First-principles data

r²SCAN run on Sr₂BaF₈ [Cm, #8] finished: hole mass (at 6° from the normal to the ab plane) = 10 m_e, hole mass (along b) = 17 m_e
r2SCAN+U run on CoS₂O₈ [P1, #1] finished: hole mass (at 20° from the normal to the ab plane) = 10 m_e, hole mass (at 8° from b) = 32 m_e
r²SCAN run on glaserite-type V₂ScK₃O₈ finished: hole mass (in the ab plane) = 2.8 m_e, hole mass (along c) = 3.1 m_e
r²SCAN run on PbGeF₆ [R3̄, #148] finished: hole mass (in the ab plane) = 11 m_e, hole mass (along c) = 4.8 m_e
r2SCAN+rVV10 run on NaAg2SeCl8 [P2/m] finished: hole mass (at 3° from [101]) = 0.95 m_e, hole mass (along b) = 3.7 m_e, hole mass (at 6° from [10−1]) = 24 m_e
r2SCAN+rVV10 run on RaEuBr4 [C2/c] finished: hole mass (along c) = 33 m_e
r²SCAN run on HfNd₂S₅ [Pnma, #62] finished: hole mass (along c) = 0.46 m_e, hole mass (along b) = 0.69 m_e, hole mass (along a) = 1.1 m_e
r²SCAN run on SrB₂S₄ [I4/m, #87] finished: hole mass (in the ab plane) = 1.2 m_e, hole mass (along c) = 1.0 m_e
r²SCAN run on NpNaS₂ [I4₁/amd, #141] finished: hole mass (in the ab plane) = 2.1 m_e, hole mass (along c) = 2.0 m_e
r²SCAN run on InNa₅S₄ [P2₁/m, #11] finished: hole mass (at 3° from the normal to the bc plane) = 0.47 m_e, hole mass (at 3° from c) = 2.7 m_e, hole mass (along b) = 2.9 m_e
r2SCAN+U run on CuNi₂P₂O₈ [P2₁/c, #14] finished: hole mass (along b) = 3.0 m_e, hole mass (at 26° from the normal to the ab plane) = 5.1 m_e, hole mass (at 26° from a) = 19 m_e
r²SCAN run on ScAgBaS₃ [Pnma, #62] finished: hole mass (along b) = 0.42 m_e, hole mass (along c) = 1.6 m_e, hole mass (along a) = 3.0 m_e
r2SCAN+U run on ZrGeMoO₆ [P4₂nm, #102] finished: hole mass (in the ab plane) = 8.4 m_e, hole mass (along c) = 20 m_e
r²SCAN run on CdTlLiO₃ [P2₁/m, #11] finished: hole mass (at 15° from [101]) = 1.1 m_e, hole mass (along b) = 1.9 m_e, hole mass (along [10−1]) = 2.6 m_e
r²SCAN run on KAtO₃ [R3m, #160] finished: hole mass (in the ab plane) = 0.38 m_e, hole mass (along c) = 0.26 m_e
r²SCAN run on Na6Pb3P4S16 [R3m] finished: hole mass (in the ab plane) = 3.5 m_e, hole mass (along c) = 0.84 m_e